Computed values

tetragonal Li$_{3}$SbS$_{4}$ (I$\bar{4}$2m)
functional: r²SCAN+D4
conventional cell volume (Z = 2): 343.0 Å³

TiRh (Cmcm)
functional: GGA-PBEsol
conventional cell volume: 230.8 Å³
number of formula units Z: 8
volume per atom: 14.42 Å³